1. ordered CuTi2Sb0.5P2.5 (Fmm2): DFT-PBEsol enthalpy of formation -0.62 eV/atom
2. Bi2 S4 Sn1 (R-3m): DFT-r2SCAN enthalpy of formation -0.40 eV/atom
3. Mo1 Nb1 S1 Se3 (P3m1): HSE06+D3(BJ) enthalpy of formation -0.90 eV/atom
4. ordered Ba0.5Sr0.5NiSn (P21/m), periodic 2/2 multilayer: DFT-r2SCAN enthalpy of formation -0.49 eV/atom